Calculated properties

Q: What does r²SCAN give for ScRu₃Ga₄ (space group Pmma)?
A: The conventional cell volume (Z = 2) is 233.1 Å³.

Task: estimate the PBEsol result for Ti6CO2 (space group P-31m).
Answer: unit cell volume 108.8 Å³ and number of atoms in the cell 9

Task: estimate the r²SCAN result for Mg2Rh3Bi (space group Immm).
Answer: unit-cell volume (24 atoms) 383.8 Å³ and volume per atom 15.99 Å³

Task: estimate the r²SCAN result for V₂MoFe (space group Fm3̄m).
Answer: cell volume V (16 atoms) 205.7 Å³ and volume per atom 12.85 Å³

Q: What does r²SCAN give for La₂Au₉Zn₃ (space group C222)?
A: The unit cell volume (Z = 2) is 540.1 Å³.

Q: What does rVV10 give for ZrTiSe₃Te (space group P3m1)?
A: The cell volume V is 154.5 Å³ and the number of formula units Z is 1.

Task: estimate the r²SCAN result for Pr₄TmPb₃Ge (space group Cmc2₁).
Answer: unit cell volume 1113 Å³ and number of atoms in the cell 36

Q: What does PBEsol give for BaSrB₂O₅ (space group P1)?
A: The unit cell volume is 129.9 Å³ and the number of atoms in the cell is 9.

Q: What does PBEsol give for ZnHgWO₄ (space group Cc)?
A: The unit cell volume is 410.7 Å³ and the number of formula units Z is 4.

Q: What does PBEsol give for SrPb₃ (space group Pm3̄m)?
A: The unit cell volume (Z = 1) is 120.7 Å³.

Task: estimate the PET-OMat-S (machine-learned potential) result for TaNb₃As₂Sb₂ (space group Pmm2).
Answer: unit cell volume (8 atoms) 157.8 Å³

Q: What does r²SCAN give for Rb₄CuGe₂O₇ (space group P1̄)?
A: The volume of the conventional unit cell is 275.4 Å³ and the number of atoms in the cell is 14.

Task: estimate the r²SCAN result for YPd₄Ga₂Al (space group R3̄m).
Answer: unit cell volume (hexagonal axes) 400.1 Å³ and number of formula units Z 3

Task: estimate the r²SCAN result for Cs₂CaMgAs₂ (space group P4̄m2).
Answer: unit cell volume 203.8 Å³ and number of atoms in the cell 6

Task: estimate the PBEsol result for ZnTiBr6 (space group R-3).
Answer: unit cell volume (hexagonal axes) 608.5 Å³ and number of atoms in the cell 24

Q: What does PBEsol give for In₂Al₂PAs₃ (space group Cmmm)?
A: The volume of the conventional unit cell (16 atoms) is 320.0 Å³ and the volume per atom is 20.00 Å³.